Simulation summary

Q: What does r2SCAN meta-GGA give for ZrFe2B2 (space group I4/mmm)?
A: The product of resistivity and electron mean free path along the least favourable axis is 16.8 ×10⁻¹⁶ Ω m² and the spin polarization of the current is 45 %.

Q: What does DFT (PBEsol) give for Sc substituting for Ca in BaCaTe4 (space group P4/nbm) (1 in 8)?
A: The computed E_gap (HOMO-LUMO) is 0.000 eV.

Task: estimate the r2SCAN meta-GGA result for La3Ag2Si4 (space group C2/m).
Answer: second-order elastic constant C44 58.5 GPa, second-order elastic constant C55 48.7 GPa, second-order elastic constant C66 56.3 GPa, second-order elastic constant C15 -15.1 GPa, second-order elastic constant C25 -1.3 GPa and second-order elastic constant C35 -15.5 GPa

Task: estimate the r2SCAN+rVV10 result for TiSi2(010) (Cmcm)/rhombohedral Ni3Se2(01-12).
Answer: work of separation 2.20 J/m^2, minimum interfacial distance 2.21 Å and contact potential difference Φ(film) − Φ(substrate) -0.67 eV